rhombohedral ordered CoGe<sub>0.25</sub>Si<sub>0.75</sub> in R3 was studied in MACE-MPA-0 (machine-learned potential), where its volume of the conventional unit cell (hexagonal axes, 24 atoms) equals 267.2 Å³.
Pd4S in P-421c was studied in PBEsol, where its volume of the conventional unit cell (10 atoms) equals 144.2 Å³ and its volume per atom equals 14.42 Å³.
orthorhombic ordered Zn<sub>0.75</sub>Cd<sub>0.25</sub>O in Pmmm was studied in PBEsol, where its volume of the conventional unit cell equals 84.45 Å³ and its number of atoms in the cell equals 8.
Within LDA, fluorite-type tin dioxide is found to have a volume of the conventional unit cell of 128.2 Å³ and a number of atoms in the cell of 12.
Within MACE-MPA-0 (machine-learned potential), rhombohedral CrGeO<sub>3</sub> in R-3 (remark: doubtful: it relaxed to a cell whose proportions differ from the given one's by over 8%) is found to have a volume of the conventional unit cell (hexagonal axes) of 447.2 Å³ and a number of atoms in the cell of 30.
Within HSE06, monoclinic ordered Cd<sub>0.5</sub>Zn<sub>0.5</sub>Se<sub>0.5</sub>Te<sub>0.5</sub> in Cc is found to have a volume of the conventional unit cell (16 atoms) of 461.0 Å³.
rhombohedral Zr<sub>2</sub>Pt<sub>2</sub>GeSi in R3m was studied in r2SCAN, where its volume of the conventional unit cell (hexagonal axes) equals 346.9 Å³ and its number of formula units Z equals 3.
Within r2SCAN+rVV10, trigonal niobium disulfide in P-3m1 is found to have a volume of the conventional unit cell of 58.71 Å³ and a number of atoms in the cell of 3.
Rb2CdInBr5 in Cmc21 was studied in r2SCAN+rVV10, where its volume of the conventional unit cell equals 1270 Å³ and its number of formula units Z equals 4.
Within r2SCAN+U, Rb4CaMn3F12 in Im-3m is found to have a volume of the conventional unit cell of 633.2 Å³ and a number of formula units Z of 2.
tetragonal Ti<sub>4</sub>PdHg in P4/mmm was studied in HSE06, where its volume of the conventional unit cell equals 101.6 Å³, its number of formula units Z equals 1 and its volume per atom equals 16.94 Å³.
rhombohedral strontium stannate in R-3 was studied in PBE, where its volume of the conventional unit cell (hexagonal axes) equals 468.0 Å³ and its number of formula units Z equals 6.
Within r2SCAN+rVV10, Cs3SnF5 in Pc is found to have a volume of the conventional unit cell of 431.1 Å³, a number of atoms in the cell of 18 and a volume per atom of 23.95 Å³.
LiH in Fm-3m was studied in r2SCAN, where its volume of the conventional unit cell equals 64.26 Å³, its number of formula units Z equals 4 and its volume per atom equals 8.033 Å³.
Within PBE, tetragonal EuLu<sub>3</sub>Al<sub>4</sub> in I4/mmm is found to have a volume of the conventional unit cell of 363.2 Å³ and a number of formula units Z of 2.
Within r2SCAN0, YAB (YAl3(BO3)4) in R32 is found to have a volume of the conventional unit cell (hexagonal axes, Z = 3) of 530.4 Å³.